{"compound": "RbNaS", "space_group": "P4/nmm, tetragonal", "system": "rubidium self-interstitial, in the growth limit that most favours this defect", "method": "r2SCAN+rVV10 with HSE06 band edges", "formation energy at the VBM for charge state +1 [eV]": -0.98, "formation energy at the VBM for charge state 0 [eV]": 2.41}
{"compound": "Ba2Co2Ge2N", "space_group": "P-1, triclinic", "method": "DFT-r2SCAN", "V/N [Å3/atom]": 21.5}
{"compound": "NASICON-type BaZr4(PO4)6", "method": "DFT-r2SCAN", "Fröhlich α (electrons)": 11.0, "dimensionless Fröhlich hole–phonon coupling constant": 16.5, "⟨ħω_LO⟩ [meV]": 59}
{"compound": "Cr2Co", "space_group": "Fd-3m, cubic", "system": "(111) biaxial strain, ε = -1%", "method": "DFT-HSE06", "softest optical mode frequency at q = 0 (negative if unstable) [cm-1]": -262.9}
{"compound": "Sc6As2Te3Se", "space_group": "C2/m, monoclinic", "method": "DFT-HSE06", "calculated bandgap energy [eV]": 0.00}
{"compound": "Tl2PbBr4", "space_group": "Pbam, orthorhombic", "method": "r2SCAN+rVV10", "energy above the convex hull [meV per atom]": 27, "cohesive energy of the solid [eV per atom]": 2.95, "ρ_calc [g cm⁻³]": 6.24, "heat of formation with spin-orbit effects included [eV per atom]": -0.894}
{"compound": "Tl3NbO4", "space_group": "Imm2, orthorhombic", "method": "r2SCANh", "calculated minimum direct energy gap [eV]": 3.87, "calculated electronic band gap E_g with SOC included [eV]": 3.30, "ρ_calc [g cm⁻³]": 7.48, "formation energy with respect to competing phases [meV per atom]": -18}
{"compound": "MgPd4In", "space_group": "Cmmm, orthorhombic", "method": "DFT-r2SCAN", "V/N [Å3/atom]": 15.9}
{"compound": "Ag2Ta4O11", "space_group": "R-3c, rhombohedral", "system": "samarium on the silver site", "method": "r2SCAN with HSE06 band edges", "remark": "further charges may be stable; 4f levels left out", "(2+/+) double donor level above the valence band [eV]": 4.12, "(2+/+) double donor level below the conduction band [eV]": 0.00, "(+/0) donor level above the valence band [eV]": 4.13, "(+/0) donor level below the conduction band [eV]": 0.00}
{"compound": "Cu5PS4Cl2", "space_group": "Amm2, orthorhombic", "method": "r2SCAN with spin–orbit coupling", "valence-band spin splitting [meV]": 1, "spin-splitting energy ΔE (CB) [meV]": 0.00}
{"compound": "wolfram", "system": "dilute limit of Ag doping", "method": "DFT-r2SCAN", "remark": "it replaces W", "solution energy E_sol (elemental solute reference) [eV]": 2.67, "heat of solution ΔH_sol at the solubility limit [eV]": 2.67, "solute relaxation volume [Å³ per solute atom]": 1.0, "maximum binding energy between the solute and a neighbouring vacancy [eV]": 0.63}
{"compound": "KNd(SO4)2·H2O", "space_group": "P21/c, monoclinic", "system": "nitrogen on the oxygen site, 4e position (0.3, 0.54, 0.53), grown under conditions most conducive to this defect", "method": "r2SCAN with HSE06 band edges", "formation energy at the VBM for charge state +1 [eV]": 1.20, "formation energy at the VBM for charge state 0 [eV]": 3.38, "formation energy at the VBM for charge state -1 [eV]": 6.90}
{"compound": "Ca4MgSi2N6", "space_group": "Fddd, orthorhombic", "system": "holes in the valence band", "method": "r2SCAN with spin–orbit coupling", "thermopower at 300 K for a doping level of 1e+18 cm⁻³ [μV/K]": 671, "thermopower at 300 K for a doping level of 1e+19 cm⁻³ [μV/K]": 473, "thermopower at 300 K for a doping level of 1e+20 cm⁻³ [μV/K]": 276, "thermopower at 300 K for a doping level of 1e+21 cm⁻³ [μV/K]": 83}
{"compound": "AlBNP", "space_group": "P3m1, trigonal", "system": "pressurized to 15 GPa", "method": "r2SCAN-L", "V/N [Å3/atom]": 10.6}
{"compound": "HfTaC2", "space_group": "R-3m", "system": "-2% biaxial strain in the (10-10) plane", "method": "DFT-r2SCAN", "cell length a [Å]": 3.220, "lattice constant c [Å]": 15.46, "ρ_calc [g cm⁻³]": 13.99, "mean nearest-neighbor separation [Å]": 2.227, "shortest Hf–X distance (X in the first shell) [Å]": 2.266, "longest Hf–X distance (X = first-shell neighbor) [Å]": 2.293, "observed": "unstrained Ta0.5Hf0.5C (alloy, rock salt, Fm-3m): density = 13.6 g/cm³ (X-ray diffraction)"}
{"compound": "NaCrSi2O6", "space_group": "C2/c", "method": "BEEF-vdW", "remark": "in its own antiferromagnetic order", "magnetic moment [Bohr magnetons per atom]": 0.00}